Computed values

- TaCoNi₆ (space group P4/mmm): r²SCAN maximum spin moment within an atomic sphere 2.15 μB
- CoSi(100)/Ge(100) interface: r2SCAN+rVV10 shortest film–substrate distance 2.27 Å, potential step due to the interface dipole 0.12 eV
- BaCdPH (space group R3̄m): r²SCAN principal component of the electric field gradient at the cadmium site 1.59 ×10²¹ V/m², EFG asymmetry parameter η at the Cd site 0.00, principal component of the electric field gradient at the phosphorus site -5.52 ×10²¹ V/m², EFG asymmetry parameter η at the P site 0.00, principal component of the electric field gradient at the hydrogen site 0.26 ×10²¹ V/m², EFG asymmetry parameter η at the H site 0.00
- I41/a SrWO4(112) on Fm-3m SrCl2(110): r2SCAN+rVV10 work of separation 0.64 J/m2, shortest film–substrate distance 2.55 Å, potential step due to the interface dipole 0.30 eV